At the r2SCAN level, the (10-10) TaWCo4 surface (P63mc) (12.1 Å thick film) shows an E_surf of 3.15 J/m².
According to HSE06, the (010) Ti3Se surface (Cmcm) (14.1 Å thick film) (remark: doubtful: it includes the strain energy of another functional's geometry) has an E_surf of 2.18 J/m².
According to r2SCAN, the (212) surface plane of tulameenite (FePt2Cu) has an E_surf of 2.01 J/m².
According to r2SCAN, the (116) Cd5GeAs2S4 surface (P-4m2) has an E_surf of 0.44 J/m².
According to HISS, the (100) GdPd2Si surface (Pnma) (11.0 Å thick film) (remark: doubtful: it includes the strain energy of another functional's geometry) has an E_surf of 1.68 J/m².
At the PBEsol level, the (211) ScTiRu2 surface (Fm-3m) shows an E_surf of 2.62 J/m².
At the PET-MAD-S 1.6 (machine-learned potential) level, the (100) HfPdGa2 surface (Pnma) (6.5 Å thick film) shows an E_surf of 1.74 J/m².
According to r2SCAN, the (100) surface of Fe8NiPd3 (P4/mmm) has an E_surf of 2.09 J/m².
According to r2SCAN, the (100) surface of Fe2ZrSi (Fm-3m) (no spin) has an E_surf of 2.73 J/m².
At the r2SCAN+rVV10 level, the (0001) ordered GaTe0.5Se0.5 surface (R3m) shows an E_surf of 0.13 J/m².
At the r2SCAN level, the (010) CeV2O5 surface (Cmcm) shows an E_surf of 0.90 J/m².
At the r2SCAN level, the (211) surface of RhAs3 (Im-3) (ending in half a plane of Rh over As) shows an E_surf of 1.38 J/m².
According to vdW-DF3-opt1, the (001) Hf2TiC2 surface (C2/m) (11.7 Å thick film) (remark: doubtful: it includes the strain energy of another functional's geometry) has an E_surf of 2.26 J/m².
At the r2SCAN+rVV10 level, the (102) ordered Cd0.5Zn0.5Se surface (I-42d) (top layer Se, then Cd2Zn2Se2) shows an E_surf of 0.51 J/m².
According to r2SCAN, the (210) surface plane of platinum diarsenide (PtAs2) (Pa-3) (remark: may be polar) has an E_surf of 1.52 J/m².
At the r2SCAN level, the (001) Sr2Br3F13 surface (P-1) shows an E_surf of 0.17 J/m².
At the r2SCAN level, the (0001) YPd4Ga3 surface (P63/mmc) shows an E_surf of 1.16 J/m².
According to r2SCAN, the (11-21) Zn3MnS4 surface (P3m1) (remark: may be polar) has an E_surf of 0.73 J/m².
According to r2SCAN, the (001) Si2Se surface (Imma) has an E_surf of 0.02 J/m².
At the r2SCAN+rVV10 level, the (011) surface plane of tetraarsenic pentasulfide (As4S5) (P21/m) shows an E_surf of 0.17 J/m².
According to r2SCAN, the (10-10) Sc2AsSe surface (P63/mmc) (top layer Se (out of Sc2Se), then 2 Sc (out of Sc2Se) and 2 As) has an E_surf of 0.90 J/m².
At the HSE06 level, the (110) SrRhAuGa2 surface (P4/nmm) (6.5 Å thick film) (remark: doubtful: it includes the strain energy of another functional's geometry) shows an E_surf of 1.06 J/m².
At the r2SCAN+rVV10 level, the (10-13) surface of Sc2Ta2W3Re2 (P-3m1) shows an E_surf of 3.17 J/m².
At the r2SCAN+U level, the (101) Ba2MnTaO6 surface (I4/mmm) (top layer half a plane of Mn, then BaO2) shows an E_surf of 1.38 J/m².
At the r2SCAN level, the (012) orthorhombic yttrium monoaluminate surface shows an E_surf of 1.82 J/m².
According to r2SCAN, the (011) BaZnAs2O7 surface (P21/c) has an E_surf of 0.67 J/m².
According to r2SCAN, the (100) surface of PbB2Se4 (P21/c) has an E_surf of 0.01 J/m².
According to r2SCAN, the (100) Ta3B2 surface (P4/mbm) has an E_surf of 3.55 J/m².
At the PET-OMat-S (machine-learned potential) level, the (100) CoAl3 surface (P42/mnm) (9.3 Å thick film) shows an E_surf of 1.83 J/m².
At the r2SCAN level, the (105) CaY3O2N2 surface (I4/mmm) shows an E_surf of 1.42 J/m².
According to r2SCAN, the (100) surface of SrAl4O7 (C2/c) has an E_surf of 1.24 J/m².
At the PBEsol level, the (100) SrSn2Te3 surface (Immm) (9.1 Å thick film) shows an E_surf of 0.32 J/m².